| Compound | Symmetry | Theory | Remark | Result |
|---|---|---|---|---|
| Ag₂CuO₄Ti | P2/m | r²SCAN+U | - | unit-cell volume 100.4 Å³; number of atoms in the cell 8 |
| Au₂CuLa₃ | Cmmm | r²SCAN | - | volume of the unit cell (Z = 2) 313.2 Å³ |
| Bi₂O₅Zr | Pnma | HSE | - | unit cell volume (Z = 4) 426.9 Å³ |
| NiPSe | Pmn2₁ | MACE-MPA-0 (machine-learned potential) | - | unit cell volume (6 atoms) 95.20 Å³ |
| Ba₃N₃₉Na₆Zr₂₆ | P3 | r²SCAN | - | unit-cell volume 1074 Å³; number of atoms in the cell 74 |
| Ir₃MnO₈ | R3̄m | rev-vdW-DF2 | - | volume of the unit cell (hexagonal axes) 421.8 Å³; number of formula units Z 3; volume per atom 11.72 Å³ |
| NaCl-type mercury(II) oxide | - | r²SCAN | - | unit-cell volume 115.9 Å³; number of formula units Z 4 |
| CdHg₄Mg₄Na₂ | Ibam | r²SCAN | - | volume of the unit cell 1003 Å³; number of formula units Z 4 |
| O₃RuV | R3̄ | SevenNet-0 (machine-learned potential) | - | cell volume (hexagonal axes) 323.6 Å³; number of formula units Z 6; volume per atom 10.79 Å³ |
| ordered Cd₀.₂Hg₀.₈S | I4̄m2 | SevenNet-0+D3(BJ) (machine-learned potential) | - | volume of the unit cell (20 atoms) 517.9 Å³ |
| Bi₃CuSe₇Si | P6₃ | PET-MAD-S 1.6+D3(BJ) (machine-learned potential) | - | unit-cell volume 604.9 Å³; number of atoms in the cell 24 |
| N₂NbTa | C2 | GGA-PBE | - | unit cell volume 277.1 Å³; number of formula units Z 6; volume per atom 11.55 Å³ |
| diniobium nitride | I4₁/amd | SevenNet-l3i5 (machine-learned potential) | doubtful: it relaxed to a cell whose proportions differ from the given one's by over 8% | unit cell volume (12 atoms) 166.3 Å³ |
| indium(III) bromide | C2/m | BEEF-vdW | - | conventional cell volume 563.4 Å³; number of formula units Z 4 |
| AlFeLi₂O₄ | Pmn2₁ | r²SCAN | - | conventional cell volume 167.0 Å³; number of formula units Z 2 |
| In6Se7 | P21/m | GGA-PBEsol | - | unit cell volume (Z = 2) 658.5 Å³ |
| AgBa₂H₂P | P6₃/mmc | r²SCAN | - | unit cell volume (Z = 2) 283.0 Å³; volume per atom 23.58 Å³ |
| CsHSe | R3m | PET-OMat-S (machine-learned potential) | - | cell volume (hexagonal axes) 323.1 Å³; number of formula units Z 3; volume per atom 35.90 Å³ |
| AlNdO₆Te | P312 | GGA-PBEsol | - | unit cell volume (Z = 1) 113.2 Å³ |
| NaBi3O4I2 | Amm2 | HSE | - | unit cell volume 430.8 Å³; number of formula units Z 2 |
| BaPd2Au | R-3m | r²SCAN | - | unit-cell volume (hexagonal axes) 296.4 Å³; number of formula units Z 3 |
| Mg₃Sc | Pm3̄m | DFT-LDA | - | volume of the unit cell 86.12 Å³; number of formula units Z 1 |
| Ge₂HfPt | Pmn2₁ | GGA-PBE | - | conventional cell volume 146.3 Å³; number of formula units Z 2 |
| Co₅GePb | P4/mmm | MACE-MPA-0 (machine-learned potential) | - | volume of the conventional unit cell (7 atoms) 96.55 Å³ |